At the r2SCAN level, KNaSn2F6 (R3) shows an E_above_hull of 53 meV/atom, a cohesive energy of 4.01 eV/atom, a density of 3.73 g/cm^3 and a formation energy per atom including spin-orbit coupling of -2.628 eV/atom. According to r2SCAN+rVV10, Cs4Ce3YS8 (R-3m) has an E_above_hull of 7 meV/atom, a cohesive energy of 4.96 eV/atom and a density of 4.37 g/cm^3. According to r2SCAN, Sr2PN3 (Cmce) has an E_above_hull of 0.0 meV/atom, a cohesive energy of 4.76 eV/atom and a density of 4.76 g/cm^3. At the r2SCAN level, Li3NdBi2S6 (C2/m) (remark: 4f levels left out) shows an E_above_hull of 7 meV/atom, a density of 4.92 g/cm^3 and a formation energy per atom including spin-orbit coupling of -1.199 eV/atom. According to r2SCAN+rVV10, Hg3(SO4)2(OH)2·H2O (C2/c) has an E_above_hull of 0.0 meV/atom, a cohesive energy of 3.55 eV/atom, a density of 6.30 g/cm^3 and a formation energy per atom including spin-orbit coupling of -1.094 eV/atom. In experiments on Hg(OH)2(HgSO4)2(H2O) (monoclinic), the density is 6.17 g/cm³ (from X-ray cell). According to r2SCAN+rVV10, C18H16FNO (P2_1) has an E_above_hull of 263 meV/atom, a cohesive energy of 5.06 eV/atom and a density of 1.40 g/cm^3. At the r2SCAN+rVV10 level, C17H13FO2 (P-1) shows an E_above_hull of 211 meV/atom, a cohesive energy of 5.26 eV/atom and a density of 1.47 g/cm^3. According to r2SCAN+U+rVV10, Cs2NiMnBr6 (R-3m) has an E_above_hull of 19 meV/atom and a density of 4.73 g/cm^3. At the r2SCAN+rVV10 level, C11H15N3O6S (P2_1) shows an E_above_hull of 230 meV/atom, a cohesive energy of 4.67 eV/atom and a density of 1.65 g/cm^3. At the r2SCAN level, SmBiW2O9 (Pnma) (remark: 4f levels left out) shows an E_above_hull of 4 meV/atom, a density of 7.85 g/cm^3 and a formation energy per atom including spin-orbit coupling of -2.455 eV/atom. According to r2SCAN+rVV10, TlSnBr3 (R3c) has an E_above_hull of 44 meV/atom, a cohesive energy of 2.91 eV/atom, a density of 5.44 g/cm^3 and a formation energy per atom including spin-orbit coupling of -0.813 eV/atom. At the r2SCAN level, BaAcNpO6 (P-31c) shows an E_above_hull of 109 meV/atom, a cohesive energy of 6.11 eV/atom, a density of 6.91 g/cm^3 and a formation energy per atom including spin-orbit coupling of -3.154 eV/atom.